Q: What does WC give for La2AsO2 [I4/mmm]?
A: The lowest optical phonon at the zone centre (negative if imaginary) is 80.33 cm⁻¹.

Task: estimate the r2SCAN result for Ba₂AlTaO₆ [#225] (ε_[001] = +1.5%, uniaxial).
Answer: lowest optical phonon at the zone centre (negative if imaginary) 136.6 cm⁻¹, mean lattice thermal conductivity at 300 K 7.593 W/(m K), lattice thermal conductivity across the c axis at 300 K 7.741 W/(m K), lattice thermal conductivity along the c axis at 300 K 7.299 W/(m K) and mean lattice thermal conductivity at 300 K with a single isotope of each element 7.620 W/(m K)

Task: estimate the LDA result for Ca₆Se₃S₂ [#12].
Answer: lowest optical phonon at the zone centre (negative if imaginary) 111.1 cm⁻¹

Task: estimate the HSE06 result for LaTi2Ir2 [I4/mmm].
Answer: lowest optical phonon at the zone centre (negative if imaginary) 95.79 cm⁻¹

Q: What does LDA give for Ti2Ge [P4/nmm]?
A: The lowest optical phonon at the zone centre (negative if imaginary) is 121.7 cm⁻¹.

Task: estimate the PET-OMAD-S (machine-learned potential) result for Ga₃Al₂P₂Sb₃ [#160] (+1% (0001) biaxial strain, out-of-plane dimension fixed).
Answer: lowest optical phonon at the zone centre (negative if imaginary) 34.33 cm⁻¹

Q: What does WC give for MgIn2Se4 [I-42m]?
A: The lowest optical phonon at the zone centre (negative if imaginary) is 62.24 cm⁻¹.

Task: estimate the PBEsol result for Ga₂Se₂Te [#109] (under biaxial strain of +1.5% in the (100) plane).
Answer: lowest optical phonon at the zone centre (negative if imaginary) 36.06 cm⁻¹, mean electronic relative permittivity 7.161 and long-wavelength refractive index (mean over directions) 2.676

Q: What does PBEsol give for Ti₂NbZn [#139]?
A: The lowest optical phonon at the zone centre (negative if imaginary) is 161.3 cm⁻¹.

Task: estimate the PBEsol result for MoVCu2Ge4 [P4mm].
Answer: lowest optical phonon at the zone centre (negative if imaginary) 101.5 cm⁻¹, resistivity from phonons at 300 K (along c) 164.1 μΩ cm, electron-phonon coupling constant λ 0.683 and electrons' mean free path at 300 K 2.293 nm

Q: What does PBEsol give for LaGaSe₂ [#166]?
A: The lowest optical phonon at the zone centre (negative if imaginary) is 62.22 cm⁻¹, the mean electronic relative permittivity is 9.448 and the long-wavelength refractive index (mean over directions) is 3.074.

Task: estimate the PBEsol result for rock-salt ScS (ε_[001] = -0.75%, uniaxial).
Answer: lowest optical phonon at the zone centre (negative if imaginary) 323.8 cm⁻¹

Q: What does r2SCAN give for Ba₃In₂As₄ [#12]?
A: The lowest optical phonon at the zone centre (negative if imaginary) is 46.61 cm⁻¹, the mean lattice thermal conductivity at 300 K is 1.378 W/(m K) and the mean lattice thermal conductivity at 300 K with a single isotope of each element is 1.380 W/(m K).

Q: What does MACE-MPA-0 (machine-learned potential) give for RuNi₂Cu [#187]?
A: The lowest optical phonon at the zone centre (negative if imaginary) is 89.37 cm⁻¹.

Task: estimate the HSE12 result for Ta₃W₅ [#229].
Answer: lowest optical phonon at the zone centre (negative if imaginary) 150.3 cm⁻¹

Q: What does PET-OMAD-S+D3(BJ) (machine-learned potential) give for Al7As2Sb5 [R3m]?
A: The lowest optical phonon at the zone centre (negative if imaginary) is 29.75 cm⁻¹, the mean lattice thermal conductivity at 300 K is 22.71 W/(m K), the lattice thermal conductivity across the c axis at 300 K is 24.44 W/(m K), the lattice thermal conductivity along the c axis at 300 K is 19.25 W/(m K) and the mean lattice thermal conductivity at 300 K with a single isotope of each element is 23.01 W/(m K).

Q: What does r2SCAN give for A15 V₃Sn [#223] (+1% (001) biaxial strain, out-of-plane dimension fixed)?
A: The lowest optical phonon at the zone centre (negative if imaginary) is 89.19 cm⁻¹.

Q: What does rVV10 give for TaSe₂ [#187] (under biaxial strain of -2% in the (0001) plane)?
A: The lowest optical phonon at the zone centre (negative if imaginary) is 13.93 cm⁻¹.

Q: What does r2SCAN give for TaNb3V4Al4 [Pmm2] (+1% biaxial strain in the (001) plane)?
A: The lowest optical phonon at the zone centre (negative if imaginary) is 93.90 cm⁻¹.

Q: What does PBEsol give for Sc₂SbAsO₆ [#160]?
A: The lowest optical phonon at the zone centre (negative if imaginary) is 58.62 cm⁻¹, the mean electronic relative permittivity is 4.441, the long-wavelength refractive index (mean over directions) is 2.107 and the birefringence (extraordinary less ordinary index) is -0.127.

Task: estimate the PBEsol result for RbLi₂BN₂ [#139].
Answer: lowest optical phonon at the zone centre (negative if imaginary) 115.3 cm⁻¹, mean electronic relative permittivity 3.776, mean lattice thermal conductivity at 300 K 3.173 W/(m K), lattice thermal conductivity across the c axis at 300 K 3.569 W/(m K), mean lattice thermal conductivity at 300 K with a single isotope of each element 3.196 W/(m K) and long-wavelength refractive index (mean over directions) 1.943

Task: estimate the PBEsol result for CdHgTe2 [R3m].
Answer: lowest optical phonon at the zone centre (negative if imaginary) 23.75 cm⁻¹ and lattice thermal conductivity across the c axis at 300 K 2.098 W/(m K)

Q: What does SevenNet-0 (machine-learned potential) give for GaSc7N8 [R-3m]?
A: The lowest optical phonon at the zone centre (negative if imaginary) is 65.09 cm⁻¹.

Task: estimate the PET-MAD-S 1.6 (machine-learned potential) result for Pb₄HgS₅ [#166].
Answer: lowest optical phonon at the zone centre (negative if imaginary) 24.99 cm⁻¹